- BiInTa2O8 (space group P-1, #2), at a temperature of 600 K: r2SCAN a-axis lattice thermal conductivity of a single 100 nm grain 1.5 W m⁻¹ K⁻¹, κ_L ∥ b (within one 100 nm grain) 1.4 W m⁻¹ K⁻¹, phonon thermal conductivity in the c direction inside one 100 nm grain 1.5 W m⁻¹ K⁻¹